Calculated properties

With SevenNet-0 (machine-learned potential), we obtain for Hf2TiVO8 (space group Cm) a conventional cell volume (Z = 2) of 324.6 Å³.